formula & symmetry & functional & remark & result \\
\hline
Lu7Y8RuO16(O2)8 & Cm & DFT (r2SCAN) & - & unit cell volume 1198 Å³; number of atoms in the cell 96 \\
IrAsSe & Pmn21 & r2SCAN+rVV10 & - & unit cell volume 109.3 Å³; number of formula units Z 2 \\
NbTaS4 & P-6m2 & rev-vdW-DF2 & - & unit cell volume 114.2 Å³; number of formula units Z 1 \\
α-Ti & P63/mmc & DFT-PBEsol & - & unit cell volume 33.45 Å³; number of atoms in the cell 2 \\
Mn3Fe5 & R-3m & DFT-PBEsol & not the ground state; doubtful & unit cell volume (hexagonal axes) 241.2 Å³; number of atoms in the cell 24 \\
Li4SeBr2 & Amm2 & r2SCAN+D4 & - & unit cell volume (14 atoms) 300.3 Å³ \\
S & C2/m & DFT-PBEsol & - & unit cell volume 101.0 Å³; number of atoms in the cell 6; volume per atom 16.83 Å³ \\
WIn3Bi12O28 & P1 & DFT (r2SCAN) & - & unit cell volume (44 atoms) 654.3 Å³; volume per atom 14.87 Å³ \\